At the r2SCAN level, ordered RhGe₀.₅Si₀.₅ [P2₁/m, no. 11] shows an energy above the ground-state hull of 6 meV atom⁻¹, a cohesive energy E_c of 5.56 eV per atom, a density of states at the Fermi level of 0.41 per eV per atom, a band-structure Sommerfeld coefficient γ_band of 1.94 mJ/(mol K²) and a mass density of 8.86 g cm⁻³.